crystal & symmetry & theory & result \\
\hline
Zn2GeO4 & R-3 & DFT (r2SCAN) & rms displacement at 298 K (Zn, c) 0.084 Å; rms displacement at 298 K (Zn, perpendicular to c) 0.096 Å; rms displacement at 298 K (Ge, c) 0.072 Å; rms displacement at 298 K (Ge, perpendicular to c) 0.082 Å; rms displacement at 298 K (O, c) 0.095 Å; rms displacement at 298 K (O, perpendicular to c) 0.109 Å \\
MgZn6Ga & Pmm2 & DFT (r2SCAN) & wavelength (dip in reflectance) 570 nm; reflectance (dip in reflectance) 78 % \\